r2SCAN gives Sc8MnAl2 in Immm a convex hull distance ΔE_hull of 79 meV atom⁻¹, a cohesion energy of 4.03 eV per atom, a density of states at the Fermi level of 0.77 per eV per atom, an unrenormalized Sommerfeld coefficient γ0 of 19.9 mJ/(mol K²) and a ρ_calc of 3.25 g/cm3.
PBEsol+DMFT predicts that V3RuNi3Si5 in R3m has a Sommerfeld coefficient γ of 26.63 mJ/(mol K²).
r²SCAN+rVV10 predicts that Ba6BiPo2I3 in C2/m has a convex hull distance ΔE_hull of 0.0 meV atom⁻¹, a cohesion energy of 3.79 eV per atom, a density of states at the Fermi level of 0.38 per eV per atom, an unrenormalized Sommerfeld coefficient γ0 of 10.7 mJ/(mol K²), a ρ_calc of 5.74 g/cm3 and a formation enthalpy with spin-orbit coupling of -1.653 eV per atom.
PBEsol+DMFT predicts that the (101) surface of CoNi4Cu in P4/mmm (4.8 Å film) has a Sommerfeld coefficient γ of 167.82 mJ/(mol K²).
r2SCAN gives CrNi15Al4 in P4/mmm a convex hull distance ΔE_hull of 2 meV atom⁻¹, a cohesion energy of 4.72 eV per atom, a density of states at the Fermi level of 0.63 per eV per atom, an unrenormalized Sommerfeld coefficient γ0 of 29.4 mJ/(mol K²) and a ρ_calc of 7.90 g/cm3.
r2SCAN gives Sc3InO in Cmcm a convex hull distance ΔE_hull of 48 meV atom⁻¹, a cohesion energy of 5.03 eV per atom, a density of states at the Fermi level of 0.61 per eV per atom, an unrenormalized Sommerfeld coefficient γ0 of 7.25 mJ/(mol K²) and a ρ_calc of 4.89 g/cm3.
PBEsol+DMFT gives FeGe2 in I4/mcm a Sommerfeld coefficient γ of 25.296 mJ/(mol K²).
PBEsol predicts that K4CdAs2 in R-3m has a mean linear expansion coefficient α at 300 K of 27.02 ×10⁻⁶ K⁻¹, an in-plane (⊥ c) coefficient of linear thermal expansion at 300 K of 35.44 ×10⁻⁶ K⁻¹, a linear thermal expansion coefficient parallel to the c axis at 300 K of 10.19 ×10⁻⁶ K⁻¹, an overall Grueneisen parameter (T = 300 K) of 1.193, a Cp at 300 K of 175.49 J/(mol K) and an entropy at 298.15 K of 326.27 J/(mol K).
r2SCAN predicts that amorphous FeGaP (atomic ratio Fe:Ga:P = 69:19:12) (remark: a learned potential made the glass; some cells are partly ordered) has a S_vib at T = 300 K of 3.64 k_B per atom and a zero-point energy per atom of 37.1 meV atom⁻¹.
PET-OMAD-S (machine-learned potential) gives RuO2 in Pa-3 a lowest optical phonon frequency at Γ (imaginary shown as negative) of 224.2 cm-1, a mean linear expansion coefficient α at 300 K of 4.935 ×10⁻⁶ K⁻¹, an overall Grueneisen parameter (T = 300 K) of 1.386, a Cp at 300 K of 53.37 J/(mol K) and an entropy at 298.15 K of 40.71 J/(mol K). When RuO2 (P42/mnm) is measured, the linear thermal expansion coefficient is 3.6 10⁻⁶/K (polycrystal, 293 K) and the heat capacity is 56.5 J/(mol K) (298 K).
PBEsol+DMFT gives V2CrS4Se2 in P3m1 a Sommerfeld coefficient γ of 25.659 mJ/(mol K²).
PBEsol+DMFT predicts that ZrFe2In5 in I4/mmm has a Sommerfeld coefficient γ of 110.08 mJ/(mol K²).
r2SCAN gives pyrite-type OsO2 a lowest optical phonon frequency at Γ (imaginary shown as negative) of 170.7 cm-1, a mean linear expansion coefficient α at 300 K of 3.922 ×10⁻⁶ K⁻¹, an overall Grueneisen parameter (T = 300 K) of 1.330, a Cp at 300 K of 53.79 J/(mol K) and an entropy at 298.15 K of 45.45 J/(mol K). Measurements on OsO2 (P42/mnm) find a heat capacity of 13.646 cal/(mol K) (298 K) and a standard entropy of 51.882 J/(mol K) (298 K). Measurements on OsO2 (rutile, P42/mnm) find a linear thermal expansion coefficient of 0 10⁻⁶/K (along c, 298 K).
r2SCAN predicts that Pd14AgTe in Amm2 has a convex hull distance ΔE_hull of 45 meV atom⁻¹, a cohesion energy of 3.95 eV per atom, a density of states at the Fermi level of 1.15 per eV per atom, an unrenormalized Sommerfeld coefficient γ0 of 43.4 mJ/(mol K²), a ρ_calc of 11.56 g/cm3 and a formation enthalpy with spin-orbit coupling of -0.041 eV per atom.
PBEsol+DMFT predicts that Ti5MoRh4 in P4/mmm has a Sommerfeld coefficient γ of 24.71 mJ/(mol K²).
PBEsol+DMFT gives Ta2NbAsP2 in Amm2 a Sommerfeld coefficient γ of 2.580 mJ/(mol K²).
r2SCAN predicts that Ca3Au3Zn2 in Cmcm has a convex hull distance ΔE_hull of 18 meV atom⁻¹, a cohesion energy of 3.12 eV per atom, a density of states at the Fermi level of 0.44 per eV per atom, an unrenormalized Sommerfeld coefficient γ0 of 8.24 mJ/(mol K²), a ρ_calc of 7.79 g/cm3 and a formation enthalpy with spin-orbit coupling of -0.705 eV per atom.
r2SCAN predicts that CaIr3Sn7 in R-3c has a convex hull distance ΔE_hull of 44 meV atom⁻¹, a cohesion energy of 4.57 eV per atom, a density of states at the Fermi level of 0.23 per eV per atom, an unrenormalized Sommerfeld coefficient γ0 of 6.1 mJ/(mol K²), a ρ_calc of 10.22 g/cm3 and a formation enthalpy with spin-orbit coupling of -0.345 eV per atom.
PBEsol+DMFT predicts that ZrTiCu in I4mm has a Sommerfeld coefficient γ of 4.218 mJ/(mol K²).
r2SCAN predicts that TiNi5As in P4/mmm has a convex hull distance ΔE_hull of 41 meV atom⁻¹, a cohesion energy of 4.74 eV per atom, a density of states at the Fermi level of 0.43 per eV per atom, an unrenormalized Sommerfeld coefficient γ0 of 7.14 mJ/(mol K²) and a ρ_calc of 8.08 g/cm3.
r²SCAN+U+rVV10 predicts that CsTl2MnCl5 in I4/mcm has a heat capacity at constant volume (50 K) of 127.8 J/(mol K), a heat capacity at constant volume (100 K) of 180.0 J/(mol K), a heat capacity at constant volume (200 K) of 208.8 J/(mol K), a heat capacity at constant volume (298 K) of 216.9 J/(mol K), a heat capacity at constant volume (600 K) of 222.3 J/(mol K) and a heat capacity at constant volume (1000 K) of 224.1 J/(mol K).
r2SCAN gives YFe4Ge2 in P42/mnm a heat capacity at constant volume (50 K) of 42.0 J/(mol K), a heat capacity at constant volume (100 K) of 104.3 J/(mol K), a heat capacity at constant volume (200 K) of 150.5 J/(mol K), a heat capacity at constant volume (298 K) of 163.1 J/(mol K), a heat capacity at constant volume (600 K) of 171.5 J/(mol K) and a heat capacity at constant volume (1000 K) of 173.6 J/(mol K).
PBEsol+DMFT gives a Ta5Fe(110) slab in P4/mmm (4.5-Å-thick slab) a Sommerfeld coefficient γ of 13.482 mJ/(mol K²).
PBEsol+DMFT gives Co4NiAg in Amm2 a Sommerfeld coefficient γ of 195.30 mJ/(mol K²).
r²SCAN, harmonic gives Ca3Ga3Al in Imm2 an upper-to-lower edge frequency ratio of the lowest phonon band gap (r2SCAN, 1 if no gap) of 1.31, a r2SCAN ZPE of 28.3 meV atom⁻¹ and a r2SCAN vibrational entropy at 298 K of 249.9 J/(mol K).
PBEsol+DMFT predicts that CV2 in P-3m1 (-2% biaxial strain in the (11-20) plane) has a Sommerfeld coefficient γ of 3.531 mJ/(mol K²). When unstrained VC0.5 (alloy, orthorhombic, Pbcn) is measured, the Sommerfeld coefficient is 2.27 mJ/(mol K²).
r2SCAN predicts that CaAu2ZnAl in I-4m2 has a convex hull distance ΔE_hull of 13 meV atom⁻¹, a cohesion energy of 3.41 eV per atom, a density of states at the Fermi level of 0.46 per eV per atom, an unrenormalized Sommerfeld coefficient γ0 of 5.40 mJ/(mol K²), a ρ_calc of 8.70 g/cm3 and a formation enthalpy with spin-orbit coupling of -0.635 eV per atom.
r2SCAN predicts that Ti2VIr3 in Pmmm has a convex hull distance ΔE_hull of 70 meV atom⁻¹, a cohesion energy of 6.69 eV per atom, a density of states at the Fermi level of 0.82 per eV per atom, an unrenormalized Sommerfeld coefficient γ0 of 11.58 mJ/(mol K²), a ρ_calc of 13.79 g/cm3 and a formation enthalpy with spin-orbit coupling of -0.783 eV per atom.
r2SCAN gives Ag6MnGeS8 in F-43m a convex hull distance ΔE_hull of 82 meV atom⁻¹, a cohesion energy of 3.24 eV per atom, a density of states at the Fermi level of 0.48 per eV per atom, an unrenormalized Sommerfeld coefficient γ0 of 18.1 mJ/(mol K²) and a ρ_calc of 4.86 g/cm3.
r2SCAN gives Ca4Pt3Ag in Pmm2 a convex hull distance ΔE_hull of 22 meV atom⁻¹, a cohesion energy of 4.34 eV per atom, a density of states at the Fermi level of 0.26 per eV per atom, an unrenormalized Sommerfeld coefficient γ0 of 4.88 mJ/(mol K²), a ρ_calc of 7.52 g/cm3 and a formation enthalpy with spin-orbit coupling of -0.766 eV per atom.
PBEsol+DMFT predicts that Ru2ZrGe in P4/mmm has a Sommerfeld coefficient γ of 2.196 mJ/(mol K²).
r2SCAN predicts that SrAgZn in C2/m has a convex hull distance ΔE_hull of 17 meV atom⁻¹, a cohesion energy of 2.31 eV per atom, a density of states at the Fermi level of 0.58 per eV per atom, an unrenormalized Sommerfeld coefficient γ0 of 4.11 mJ/(mol K²) and a ρ_calc of 5.88 g/cm3.